Computed values

When Sr<sub>3</sub>ScRhO<sub>6</sub> [R-3c] (absolute temperature 300 K) is calculated with DFT (r2SCAN), the κ<sub>L</sub> along a in a single 100 nm grain is 3.9 W m-1 K-1, the b-axis lattice thermal conductivity of a single 100 nm grain is 3.9 W m-1 K-1 and the single-grain lattice thermal conductivity κ<sub>l</sub> (c axis, 100 nm grain) is 7.8 W m-1 K-1.
We ran r2SCAN+rVV10 on Ba2GeSe2S2 [P21/m] (at 300 K) and found that its κ<sub>L</sub> along a in a single 100 nm grain is 0.84 W m-1 K-1, its b-axis lattice thermal conductivity of a single 100 nm grain is 1.1 W m-1 K-1 and its single-grain lattice thermal conductivity κ<sub>l</sub> (c axis, 100 nm grain) is 1.0 W m-1 K-1.
When HoPS [Pnma] (at 600 K) is calculated with DFT (r2SCAN), the κ<sub>L</sub> along a in a single 100 nm grain is 2.9 W m-1 K-1, the b-axis lattice thermal conductivity of a single 100 nm grain is 3.5 W m-1 K-1 and the single-grain lattice thermal conductivity κ<sub>l</sub> (c axis, 100 nm grain) is 1.2 W m-1 K-1.
When Be<sub>2</sub>PN<sub>3</sub> [Cmc2<sub>1</sub>] (absolute temperature 300 K) is calculated with DFT (r2SCAN), the κ<sub>L</sub> along a in a single 100 nm grain is 42 W m-1 K-1, the b-axis lattice thermal conductivity of a single 100 nm grain is 47 W m-1 K-1 and the single-grain lattice thermal conductivity κ<sub>l</sub> (c axis, 100 nm grain) is 62 W m-1 K-1.